First-principles data

r2SCAN predicts that ScNbZn17 (R3m) has an optical dielectric constant (real part, 633 nm) of 6.7 and an imaginary part of the dielectric function at 633 nm of 29.
r2SCAN gives BaZn2GaAl (I-4m2) an optical dielectric constant (real part, 633 nm) of -5.8 and an imaginary part of the dielectric function at 633 nm of 20.
r2SCAN predicts that InZn$_{2}$Rh$_{4}$Ti (P4/mmm) has an optical dielectric constant (real part, 633 nm) of 7.8 and an imaginary part of the dielectric function at 633 nm of 26.